In4Si3GeO14 in P1, #1 | optB88-vdW (remark: doubtful: it includes the strain energy of another functional's geometry) | enthalpy of mixing ΔH_mix from the P21/c end members In2Si2O7 and In2Ge2O7 4.147 meV atom⁻¹